First-principles data

## ScGaAl3As5 (Imm2)
SevenNet-0 (machine-learned potential) results
unit cell volume: 489.6 Å³
number of atoms in the cell: 20

## AgAs$_2$In$_3$Te$_2$ (P$\bar{4}$m2)
r2SCAN meta-GGA results
cell volume: 249.4 Å³
number of atoms in the cell: 8
volume per atom: 31.17 Å³

## MoO3 (Pm-3m)
PET-MAD-S 1.6 (machine-learned potential) results
cell volume: 54.51 Å³
number of formula units Z: 1

## CFN$_2$Sc (C2/c)
HSE06 hybrid DFT results
cell volume V: 279.2 Å³
number of formula units Z: 4
volume per atom: 13.96 Å³

## CuIr$_3$Si$_4$Zr$_2$ (P$\bar{4}$m2)
HSE06 hybrid DFT results
volume of the conventional unit cell: 154.4 Å³
number of atoms in the cell: 10

## Sc3YGaN5 (R3m)
DFT (PBE) results
conventional cell volume (hexagonal axes, 30 atoms): 353.1 Å³

## GaLiNiRh (F$\bar{4}$3m)
DFT-LDA results
conventional cell volume (Z = 4): 184.4 Å³
volume per atom: 11.53 Å³

## CdGeK$_2$O$_4$ (I$\bar{4}$)
DFT (PBEsol) results
conventional cell volume (Z = 2): 264.5 Å³

## S$_6$Sn$_2$Zr (C2/m)
rev-vdW-DF2 results
volume of the conventional unit cell: 413.6 Å³
number of atoms in the cell: 18
volume per atom: 22.98 Å³

## cesium metazirconate (Cs$_2$ZrO$_3$) (Cmcm)
r2SCAN meta-GGA results
unit cell volume: 522.5 Å³
number of atoms in the cell: 24

## Ca3Sn2PbTe6 (C2/m)
PET-OMat-S (machine-learned potential) results
unit cell volume: 800.7 Å³
number of atoms in the cell: 24

## C$_4$HfNb$_2$W (R3m)
PET-OMAD-S (machine-learned potential) results
unit cell volume (hexagonal axes, 24 atoms): 265.8 Å³